{"formula": "Ba3Mn2V4O14F2", "sg": "No. 12", "case": "T = 300 K", "xc": "r²SCAN+U", "intragrain lattice thermal conductivity along a for a grain size of 100 nm [W m-1 K-1]": 1.1, "intragrain lattice thermal conductivity along b for a grain size of 100 nm [W m-1 K-1]": 2.1, "lattice thermal conductivity along the c axis within a single 100 nm grain [W m-1 K-1]": 1.2}
{"formula": "SrMnO2I", "sg": "Cmcm", "case": "at 300 K", "xc": "r²SCAN+U", "intragrain lattice thermal conductivity along a for a grain size of 100 nm [W m-1 K-1]": 2.5, "intragrain lattice thermal conductivity along b for a grain size of 100 nm [W m-1 K-1]": 0.87, "lattice thermal conductivity along the c axis within a single 100 nm grain [W m-1 K-1]": 6.8}